First-principles data

crystal; symmetry; case; theory; bulk modulus [GPa]
half-Heusler LaPdBi; -; -; r2SCAN+rVV10; 80
GeI₂Br₂; F-43m; -; r2SCAN+rVV10; 5
La₅Sn₂Ge (lanthanum tin germanide); Pbam; -; r2SCAN+rVV10; 50
intermetallic Sc₂ZrCo₃; P4/mmm; -; GGA-PBEsol; 132
MgBe3Se3Te; Pmm2; -; GGA-PBEsol; 65
CdMnO₃ (cadmium manganese oxide); Pnma; -; r2SCAN+U; 198
Zr₈C₃N₂; C2/m; -; GGA-PBEsol; 165
AuGa5Te8; C2; -; r2SCAN+rVV10; 37
LiSbO₂; C2/c; -; r2SCAN+D4; 31
NbSe (niobium selenide); P6₃/mmc; -; PET-OMAD-S (machine-learned potential); 159
Ti₂VSi₂Ge; Cmmm; -; GGA-PBEsol; 148
C10H12Cl2CuN4O2; P-1; -; r2SCAN+rVV10; 16
intermetallic Mg₂CuIn; P6₃/mmc; -; r²SCAN; 62
GaAsO₄; C222₁; -; r²SCAN; 19
Y₂Ni₃RhSi₄ (yttrium nickel rhodium silicide); P-4m2; -; r²SCAN; 156
intermetallic Ca₂LiAuIn₄; Amm2; -; PET-OMat-S (machine-learned potential); 42
Ga₂Al₂As₃Sb; R3m; in the Ga₂Al₂P₃Sb lattice; GGA-PBEsol; 93
intermetallic Mg₃Lu₄Al; P4/mmm; in the Mg₃Sc₄Al lattice; r²SCAN; 74
intermetallic Sc₃CoGa₁₁; P4/mmm; -; r²SCAN; 92
Hf₂N₂S; P-3m1; -; r²SCAN; 178
MgNi2O4; I41/amd; -; r2SCAN+U; 168
intermetallic Zr₂RhGa₈; P4/mmm; -; r²SCAN; 112
Cu2ZnAl2; Pmmn; -; r²SCAN; 115
intermetallic BaSrCa₂Cu; P4/mmm; -; r²SCAN; 18